DFT results

We ran DFT-PBEsol on InGaSe2 in Pmn21 and found that its lowest optical phonon frequency at Γ (imaginary shown as negative) is 43.83 cm^-1, its average linear thermal expansion coefficient at 300 K is 4.943 ppm/K, its mode-averaged Grüneisen parameter at T = 300 K is 0.230, its constant-pressure heat capacity (Cp) at 300 K is 95.80 J/(mol K) and its third-law entropy at 298.15 K is 158.60 J/(mol K).